BaSrPdSi (space group R3m)
functional: r2SCAN+rVV10
zz component of the Si electric-field-gradient tensor in its principal axis system: -0.63 ×10²¹ V/m²
quadrupole asymmetry parameter for silicon: 0.00

Rb₄CuCdSnAs (space group Pmma)
functional: HSE06
calculated VBM–CBM gap: 0.75 eV

ThAl₃ (space group P6₃/mmc)
functional: r2SCAN
zz component of the Th electric-field-gradient tensor in its principal axis system: 4.13 ×10²¹ V/m²
quadrupole asymmetry parameter for thorium: 0.00
modulus of the thorium nuclear quadrupole coupling e²Qq/h: 310 MHz
maximum thorium nuclear quadrupole resonance (NQR) frequency: 93.1 MHz
zz component of the Al electric-field-gradient tensor in its principal axis system: 0.45 ×10²¹ V/m²
quadrupole asymmetry parameter for aluminum: 0.36

Na₃SbTe₄ (space group I4̄3m)
functional: SevenNet-l3i5+D3(BJ) (machine-learned potential)
remark: without LO-TO splitting
highest Γ-point phonon frequency: 168 cm⁻¹

ordered Hf₀.₅Ti₀.₅S₂ (space group P2/m)
functional: r2SCAN+rVV10
conduction-band effective mass: 0.78 m0

Ba₂TeSe₂ (space group I4/mmm), electrons
functional: r2SCAN + spin-orbit coupling
maximum power factor divided by relaxation time at 600 K: 26 ×10¹⁰ W/(m K² s)
maximum power factor divided by relaxation time at 900 K: 51 ×10¹⁰ W/(m K² s)

CsSmMnSe3 (space group Cmcm), (041) surface
functional: r2SCAN+rVV10
surface energy per unit area: 0.50 J/m2

Rb₃ICl₂F₆ (space group C2/m)
functional: PBEsol
conduction-band effective mass: 1.09 m0

CoPtTe₄ (space group C2/m)
functional: r2SCAN+rVV10
real permittivity ε′ at 633 nm: 1.6
imaginary dielectric function ε2(633 nm): 23

CdLa₃O (space group Pm3̄m), +1% uniaxial strain along [110]
functional: HSE06
strain energy: 0.790 meV atom⁻¹
σ (uniaxial, tension positive): 0.960 GPa

LaScRuGe₂ (space group I4̄m2)
functional: r2SCAN
zz component of the Ge electric-field-gradient tensor in its principal axis system: -10.8 ×10²¹ V/m²
quadrupole asymmetry parameter for germanium: 0.69
modulus of the germanium nuclear quadrupole coupling e²Qq/h: 51.0 MHz
maximum germanium nuclear quadrupole resonance (NQR) frequency: 8.16 MHz

Cm₆ZrO₁₂ (space group R3̄)
functional: r2SCAN
energy of formation including the spin-orbit interaction: -3.448 eV/atom
DOS at the Fermi level (SOC included): 0.47 per eV per atom